Computed values

With HSE06, we obtain for Cu$_2$GeSSe$_2$ (space group Cmc2$_1$, No. 36) a cell volume (Z = 4) of 497.6 Å³. With HSE06, we obtain for AgMnAlTe3 (space group Cm) (remark: not the ground state) a cell volume of 378.0 Å³ and a number of formula units Z of 2. With r2SCAN, we obtain for Zn$_3$Cd$_2$Se$_5$ (space group I$\bar{4}$m2, No. 119) a cell volume of 500.8 Å³ and a number of formula units Z of 2. Calculations on Be$_2$MgAs$_2$ (space group P$\bar{3}$m1, No. 164) with B1WC yield a cell volume of 78.07 Å³ and a number of atoms in the cell of 5. With PBEsol, we obtain for La$_3$Ca$_3$AsP$_2$S$_3$ (space group Cm, No. 8) a cell volume of 606.2 Å³ and a number of atoms in the cell of 24. With HSE06, we obtain for potassium triniobate (KNb$_3$O$_8$) (space group P2$_1$/m, No. 11) a cell volume (24 atoms) of 361.7 Å³. With LDA, we obtain for Bi$_2$SnTe$_4$ (space group I$\bar{4}$m2, No. 119) a cell volume of 470.1 Å³ and a number of atoms in the cell of 14. With r2SCAN, we obtain for HZO (HfZrO$_4$) (space group I4$_1$/amd, No. 141) a cell volume of 259.5 Å³ and a number of atoms in the cell of 24. With LDA, we obtain for rock-salt chromium nitride a cell volume (Z = 4) of 64.96 Å³. With r2SCAN, we obtain for Rh$_6$Y$_2$Si (space group Fm$\bar{3}$m, No. 225) a cell volume of 590.8 Å³ and a number of atoms in the cell of 36. With r2SCAN+rVV10, we obtain for Zn5Se4S (space group Imm2) a cell volume of 435.4 Å³ and a number of atoms in the cell of 20. With rVV10, we obtain for GeSb$_2$S$_2$Te$_2$ (space group R3m, No. 160) a cell volume (hexagonal axes) of 586.9 Å³ and a number of atoms in the cell of 21. With HSE06, we obtain for Ca2Ag2BiSb (space group Pmc21) a cell volume of 311.8 Å³ and a number of atoms in the cell of 12. With PBEsol, we obtain for barium (Ba) (space group I4/mmm, No. 139) a cell volume (2 atoms) of 117.1 Å³ and a volume per atom of 58.57 Å³. With HSE06+D3, we obtain for molybdenum disulphide (MoS$_2$) (space group P6$_3$/mmc, No. 194) a cell volume of 99.78 Å³, a number of formula units Z of 2 and a volume per atom of 16.63 Å³. With r2SCAN+rVV10, we obtain for Sn$_4$Co$_2$Pd (space group R$\bar{3}$m, No. 166) a cell volume (hexagonal axes, 21 atoms) of 389.9 Å³.